r2SCAN+rVV10 run on CePuH2Cl4 [P-6m2] finished: E_f = -2.0 eV atom⁻¹
r2SCAN meta-GGA run on YRhCuSi2 [I-4m2] finished: E_f = -0.9 eV atom⁻¹
r2SCAN meta-GGA run on CaTi2Te5 [C2/m] finished: E_f = -1.1 eV atom⁻¹
r2SCAN meta-GGA run on ZrGe2O6 [P-31m] finished: E_f = -2.4 eV atom⁻¹
r2SCAN meta-GGA run on LaMg3Ni [P21/m] finished: E_f = -0.1 eV atom⁻¹
r2SCAN meta-GGA run on Cs4RbPu3O12 [I4/mmm] finished: E_f = -2.4 eV atom⁻¹
r2SCAN meta-GGA run on Na2MnSe3 [C2/m] finished: E_f = -1.0 eV atom⁻¹
r2SCAN+rVV10 run on SiAs2Se5 [P63/mmc] finished: E_f = -0.1 eV atom⁻¹
r2SCAN meta-GGA run on Ca3MgTe4 [Cmmm] finished: E_f = -1.7 eV atom⁻¹
r2SCAN meta-GGA run on AgInGe2As4 [I-4] finished: E_f = -0.1 eV atom⁻¹
revPBE run on EuCdGeS4 [Ama2] finished: E_f = -0.9 eV atom⁻¹
LAK run on Ti2Zn2C [R-3m] (remark: doubtful: it includes the strain energy of another functional's geometry) finished: E_f = -0.4 eV atom⁻¹